r²SCAN run on AgMg2GaS4 [I-42m] finished: phonon contribution to the Helmholtz free energy (T = 50 K) = 41 meV/atom, phonon contribution to the Helmholtz free energy (T = 100 K) = 37 meV/atom, phonon contribution to the Helmholtz free energy (T = 200 K) = 21 meV/atom, phonon contribution to the Helmholtz free energy (T = 298 K) = -5 meV/atom, phonon contribution to the Helmholtz free energy (T = 600 K) = -126 meV/atom, phonon contribution to the Helmholtz free energy (T = 1000 K) = -345 meV/atom
r2SCAN + SOC run on barium copper phosphide (Ba2Cu3P4) [Ibam, No. 72] (remark: The undoped crystal's own electrons and holes change the coefficient by 10 μV/K or more up to 10²¹ per cm³ at 300 K, up to 10²¹ at 600 K and up to 10²¹ at 900 K, and the second set's often at heavier doping and lower temperature too. Those values, of which some even have their sign reversed, hang on the overlap, and on giving electrons and holes the same relaxation time. r2SCAN can close a real gap. HSE06 gives these bands no gap) finished: intrinsic c-axis conductivity per unit relaxation time (σ_c/τ) at T = 300 K = 180 ×10¹⁸ per Ω m s, intrinsic c-axis conductivity per unit relaxation time (σ_c/τ) at T = 600 K = 170 ×10¹⁸ per Ω m s, intrinsic c-axis conductivity per unit relaxation time (σ_c/τ) at T = 900 K = 160 ×10¹⁸ per Ω m s
r²SCAN run on strontium magnesium phosphide (Sr2Mg2P3) [C2/m, No. 12], 600 K finished: frequency at 50% cumulative lattice thermal conductivity for 100 nm grains = 61 1/cm, frequency at 90% cumulative lattice thermal conductivity for 100 nm grains = 182 1/cm
G0W0 and the Wannier-Mott model, for the lowest exciton, which may be dark or indirect run on 1T-PtS2 [P-3m1, No. 164], cell and ions relaxed in r2SCAN+rVV10 (remark: estimated for the indirect exciton, with the direct one at 1.46 eV, and with the binding by the Wannier–Mott model) finished: theoretical opt. band gap = 1.17 eV; vs experimental value: band gap = 0.95 eV (layer-type structure)
r2SCAN+rVV10 run on CsAtCl6 [R-3m, No. 166] finished: E_hull = 0.0 meV/atom, crystal density = 3.62 g/cc, formation enthalpy with spin-orbit coupling = -0.956 eV per atom
r²SCAN run on amorphous Fe0.78B0.13Mo0.09 (remark: a learned potential made the glass) finished: constant-volume specific heat (harmonic approximation, 500 K) = 0.441 kJ/(kg K), constant-volume specific heat (harmonic approximation, 600 K) = 0.447 kJ/(kg K)
r2SCAN+rVV10 run on K6Te2Se [Immm, No. 71] finished: E_hull = 6 meV/atom, E_coh = 2.70 eV per atom, crystal density = 2.50 g/cc, formation enthalpy with spin-orbit coupling = -1.225 eV per atom
GGA-PBEsol run on YMn2Si2 [I4/mmm] finished: intrinsic resistivity at 300 K = 30 μΩ-cm
r²SCAN run on intermetallic Ba2PdAu3Al4 [P-4m2, No. 115] finished: aluminum 3p occupation number per atom = 2.4, normalized first moment of the occupied Al 3p projected density of states about E_F = -2.81 eV
PBE0 run on lutetium oxide (Lu2O3) [Ia-3, No. 206] finished: B_0 = 160 GPa; vs experimental value: bulk modulus = 138.96 GPa (Mn2O3 type, polycrystal, 293 K, isothermal, 96% dense, resonance)
r²SCAN run on PrSiAs3 [Pna21] finished: formation enthalpy = -0.7 eV per atom
r2SCAN+rVV10 run on SrGeP [P4/nmm, No. 129] finished: mean Sr Bader volume = 18.8 Å3, mean Ge Bader volume = 25.8 Å3, mean P Bader volume = 33.1 Å3
r²SCAN run on intermetallic Y2Fe3 [Cmce, No. 64] finished: B_0 = 74 GPa
r2SCAN+rVV10 run on BaZnOTe [P63mc] finished: shear modulus of elasticity = 20.8 GPa, E-modulus = 54.8 GPa, lateral contraction ratio ν = 0.32, crystal density = 5.67 g/cc, K = 49.4 GPa, Ranganathan–Ostoja-Starzewski anisotropy index = 0.16
r²SCAN run on calcium cobalt ruthenium silicide (Ca2CoRu3Si4) [P-4m2, No. 115] finished: C_abs/V of a small sphere in water (400–700 nm) = 18 μm²/μm³, C_abs/V of a small sphere in water (700–1350 nm) = 7.1 μm²/μm³
r2SCAN with HSE06 band edges run on Be2Ge2AsP3 [C2], P vacancy, site 2b at 0 0.78 0.5, in the growth that favours it most finished: formation energy E_f of the defect with charge +1 for a Fermi level at the top of the valence band = 1.27 eV, formation energy E_f of the defect with charge 0 for a Fermi level at the top of the valence band = 1.92 eV, formation energy E_f of the defect with charge -1 for a Fermi level at the top of the valence band = 2.95 eV
HSE run on GeGaF5 [C2/c, No. 15] finished: theoretical bandgap energy = 5.6 eV
r²SCAN run on intermetallic Nb2MnRu [P4/mmm, No. 123] (remark: metallic, and in good metals electrons carry most of the heat) finished: K/G = 2.80, speed of longitudinal sound waves = 6.15 km/s, shear wave velocity = 3.03 km/s, mean sound velocity v_m = 3.40 km/s, Debye temp. = 411 K, κ_L,min = 1.1 W m⁻¹ K⁻¹
r²SCAN run on intermetallic Mg7Au2Ga [P3m1, No. 156] finished: nearest-neighbour bond length d(Mg–Au) = 2.66 angstrom, nearest-neighbour bond length d(Mg–Ga) = 2.74 angstrom, Mg–Mg nearest-neighbor distance = 2.91 angstrom
r²SCAN run on strontium zinc rhodium oxide (Sr2ZnRhO6) [I4/m, No. 87] finished: average on-site plus induced spin moment μ_s per Rh = 2.88 μB
r2SCAN+U run on barium strontium cobalt oxide (BaSr2CoO5) [I4/mcm, No. 140], 300 K finished: a-axis κ_ph within one 100 nm crystallite = 1.7 W m⁻¹ K⁻¹, lattice thermal conductivity along the b axis within a single 100 nm grain = 1.7 W m⁻¹ K⁻¹, phonon thermal conductivity in the c direction inside one 100 nm grain = 1.8 W m⁻¹ K⁻¹
DFT-LDA run on Mg2GeSiO6 [Cc], +2.4% uniaxial strain along [001] finished: theoretical lowest direct bandgap = 3.464 eV
r2SCAN+rVV10 run on sodium gallium protactinium bromide (NaGa2PaBr8) [P2/m, No. 10] finished: exfoliation energy without layer relaxation = 13.4 meV Å⁻², interlayer distance in the bulk crystal = 4.95 angstrom, minimum interlayer atom–atom distance = 3.18 angstrom
r2SCANh run on SiTeS [I212121] (remark: doubtful: it includes the strain energy of another functional's geometry) finished: excess enthalpy over a mechanical mixture of I-42d SiS2 and I-42d SiTe2 = 40.16 meV/atom
r2SCAN, from the optical spectrum run on intermetallic Ca3Rh2Bi3 [Cmcm, No. 63] finished: plasma frequency ω_p of the free electrons = 2.99 eV
MS2 run on K4Nb6O17 [Pna21] finished: theoretical bandgap energy = 3.1 eV; vs experimental value: band gap = 3.3 eV (layered photocatalyst)
r2SCAN+rVV10 run on C15H18N2O2 [P1, No. 1] finished: formation enthalpy = -0.2 eV per atom
r²SCAN run on intermetallic LaAgSn [P63mc, No. 186] finished: average net Bader charge per La atom = 1.50 e, average net Bader charge per Ag atom = -0.66 e, average net Bader charge per Sn atom = -0.84 e
r²SCAN run on Li4P2O7 [P21/c, No. 14] finished: elastic tensor component C44 = 31.7 GPa, elastic tensor component C55 = 47.5 GPa, elastic tensor component C66 = 23.2 GPa, elastic tensor component C15 = 3.0 GPa, elastic tensor component C25 = -0.4 GPa, elastic tensor component C35 = 4.4 GPa
DD-r2SCANH+SOC run on BeCd2Te3 [P3m1], -2.4% biaxial strain in the (0001) plane finished: theoretical lowest direct bandgap = 1.778 eV
PBE0 run on lutetium aluminum tungsten oxide (Lu17Al6WO36) [P1, No. 1] (remark: the magnetic order is undecided) finished: magnetic moment per atom = 0.1 μB/atom
MACE-MPA-0 (machine-learned potential) run on intermetallic HfRhCuAl [F-43m, No. 216] finished: softest optical mode frequency at q = 0 (negative if unstable) = 104.5 1/cm